Simulation summary

Li₂In₂GeSe₆ (space group Cc)
functional: HSE06
cell volume: 1172 Å³
number of atoms in the cell: 44

CaPdRuSi₂ (space group F222)
functional: PBEsol
cell volume: 332.0 Å³
number of atoms in the cell: 20

InAl₃P₄ (space group Pm)
functional: GFN1-xTB (tight binding)
cell volume: 181.5 Å³
number of formula units Z: 1
volume per atom: 22.69 Å³

bertrandite (Be₄Si₂O₇(OH)₂)
functional: revTPSS
cell volume: 618.1 Å³
number of atoms in the cell: 68
volume per atom: 9.090 Å³